Computed values

compound; symmetry; method; remark; total spin moment [μB/formula unit]
Hf25Zr6FeC32; Pm-3m; PBEsol; -; 0.00
Pt5FeZn4; P4/mmm; PBEsol; another spin order may be lower; 3.48
AlTaO4 (aluminium tantalate); C2/m; PBEsol; -; 0.00
Rb2In6WMo23Se10S14; Pm; r2SCAN+rVV10; -; 0.00
ScHfFe4; F-43m; r2SCAN; -; 7.04
Li3SmBi2; P-3m1; HISS; other calculations of this phase find no net moment; 5.02
LaPt3Ga2; P6/mmm; r2SCAN; -; 0.00
V3O2F5; Immm; r2SCAN+U; -; 0.00
Ga2Si2O7; P2_1/c; r2SCAN0; -; 0.00
Cd4Te3S; P-43m; r2SCAN+rVV10; -; 0.00
TaWCo3Al3; Pmm2; AM05; -; 0.15
Sr2AgCrO4; P4/mmm; PBEsol; not the ground state; 3.88
Mg2Al2TeSe4; P-3m1; rev-vdW-DF2; -; 0.00
C5H8ON2F4; C2/c; HSE06+D3; -; 0.00
DySiTe3; P-31m; r2SCAN; 4f moments left out; 0.00
VCoSb; F-43m; r2SCAN; -; 1.00
NbVSe4; P-6m2; LDA; -; 0.78
Sc2TiNb2In; P4/mmm; PBEsol; -; 0.00
V2OF5; C2; HSE06; -; 3.00
NiBe2; I4/mmm; r2SCAN; -; 0.4
UGeSe; I4/mmm; LDA; other calculations of this phase find no net moment; 1.63
CoAl2Cu; P4/mmm; v2-sregTM; other calculations of this phase find no net moment; 0.60
Cr2VS4; C2/m; r2SCAN+rVV10; -; 0.00
CeMoO4Cl; Pc; HSE06+D3; D3 may have made this false; 1.00